Task: estimate the r²SCAN result for Sr2Au4Sn3Bi in P-4m2.
Answer: partial DOS of Sr 4d states at E_F per eV and Sr atom 0.34, partial DOS of Au 5d states at E_F per eV and Au atom 0.10, partial DOS of Sn 5s states at E_F per eV and Sn atom 0.068, partial DOS of Sn 5p states at E_F per eV and Sn atom 0.51, partial DOS of Bi 6s states at E_F per eV and Bi atom 0.037 and partial DOS of Bi 6p states at E_F per eV and Bi atom 0.49

Q: What does r²SCAN give for VWMo3 in Cmcm?
A: The partial DOS of V 3d states at E_F per eV and V atom is 0.52, the partial DOS of W 5d states at E_F per eV and W atom is 0.28 and the partial DOS of Mo 4d states at E_F per eV and Mo atom is 0.30.

Task: estimate the r²SCAN result for Tb2Ni2Zn in Immm.
Answer: partial DOS of Tb 5d states at E_F per eV and Tb atom 0.71, partial DOS of Ni 3d states at E_F per eV and Ni atom 0.37 and partial DOS of Zn 3d states at E_F per eV and Zn atom 0.010

Q: What does r²SCAN give for La2Pd4ZnSb3 in P-4m2?
A: The partial DOS of La 5d states at E_F per eV and La atom is 0.73, the partial DOS of La 4f states at E_F per eV and La atom is 0.11, the partial DOS of Pd 4d states at E_F per eV and Pd atom is 0.21, the partial DOS of Zn 3d states at E_F per eV and Zn atom is 0.007, the partial DOS of Sb 5s states at E_F per eV and Sb atom is 0.027 and the partial DOS of Sb 5p states at E_F per eV and Sb atom is 0.34.